[r2SCAN] molybdenite (molybdenum disulfide) (space group P63/mmc, no. 194), Re on the Mo site (remark: the donor level of Re_Mo is probably too deep): transition level above valence band (+1/0) = 0.81 eV
[r²SCAN+U+rVV10] hexagonal Cs2CrCl6 (space group P63mc, no. 186): electron mass (in the ab plane) = 9.7 m_e, electron mass (along c) = 11 m_e
[BLYP] orthorhombic Ag2PtI3Br (space group Amm2, no. 38) (remark: doubtful: the gap is so narrow that the bands may be crossed or inverted): computed band gap = 0.05 eV
[r2SCAN] BaSrC4 (space group C2/m), 2 + 2 superlattice: hole mass (harmonic mean over directions) = 3.479 m_e
[r²SCAN+rVV10] Fm-3m Pt(110) on F-43m GaN(110) (remark: this method failed a lab check: work of separation): work of separation = 2.42 J/m²
[r²SCAN with HSE06 band edges] antifluorite magnesium stannide, Ho on the Mg site (remark: 4f levels left out): transition level above valence band (+1/0) = 0.14 eV, transition level below conduction band (+1/0) = 0.06 eV
[HSE06] monoclinic Li2BaGeSe2S2 (space group C2, no. 5): computed least direct gap = 2.66 eV, computed band gap with spin-orbit coupling = 2.65 eV
[HSE12s] tetragonal Nb5Mo3 (space group P4/mmm, no. 123), at 6 GPa: density of states within about 0.2 eV of the Fermi level = 0.701 states/eV per atom
[SevenNet-0 (machine-learned potential)] tetragonal BaCa4Mg (space group P4/mmm, no. 123): energy of formation = -0.03 eV per atom
[r2SCAN] La3Pd2Cu4 (space group C2/m): volume = 21.3 Å³ per atom
[r2SCAN] ScNi2Ge3 (space group I4/mmm): resistivity times mean free path along worst axis = 19.2 ×10⁻¹⁶ Ω m²
[HSE06] tetragonal magnesium germanium arsenide (space group I-42d, no. 122), antisite Mg on the Ge sublattice (remark: further charges may be stable): emission width at 300 K (electron capture at charge -1) = 0.22 eV
[r²SCAN with HSE06 band edges] orthorhombic Li2MgBr4 (space group Cmmm, no. 65), Se on the Br site, lattice site 4j, frac. coords. 0 0.26 0.5, grown under conditions where the defect forms most readily: formation energy with Fermi level in mid gap = 0.59 eV
[r2SCAN] rhombohedral CaYSeS (space group R3m, no. 160) (remark: metallic, and in good metals electrons carry most of the heat): bulk over shear modulus = 1.53, longitudinal sound speed = 5.63 km/s, transverse sound speed = 3.33 km/s, mean sound speed = 3.69 km/s, Debye temperature = 384 K, minimum lattice thermal conductivity = 0.84 W/(m K)
[r²SCAN+rVV10] K2WSe4 (space group Pnma): shear modulus = 9 GPa, Young's modulus = 23 GPa
[r²SCAN with HSE06 band edges] orthorhombic Y2W3O12 (space group Pbcn), Pr on Y's site, in the growth that favours it most: formation energy with Fermi level at valence band top (charge 0) = 0.56 eV